Calculated properties

Cd₃Mg₂SeS₄ (space group Cm, #8); r²SCAN; unit-cell volume 498.8 Å³; number of atoms in the cell 20
InPt₅As (space group P4/mmm, #123); r²SCAN; unit-cell volume 114.9 Å³; number of formula units Z 1
K2SnGeO4 (space group C2); LAK; unit cell volume (16 atoms) 277.8 Å³; volume per atom 17.36 Å³
In₃ZnSr (space group I4mm, #107); r2SCAN+D3(BJ)+SOC; cell volume 253.2 Å³; number of atoms in the cell 10; volume per atom 25.32 Å³
Pt₄Se₃S (space group I4̄2m, #121); PET-OMAD-S (machine-learned potential); volume of the unit cell (16 atoms) 328.2 Å³; volume per atom 20.51 Å³
Ga₂TeSe₂ (space group I4₁md, #109); HSE06+D3; unit cell volume 541.4 Å³; number of formula units Z 4
millerite (nickel(II) sulfide) (space group R3m, #160); GGA-PBEsol; volume of the unit cell (hexagonal axes) 237.4 Å³; number of formula units Z 9
Os₂W (space group C2/m, #12); r²SCAN; unit cell volume (24 atoms) 351.1 Å³; volume per atom 14.63 Å³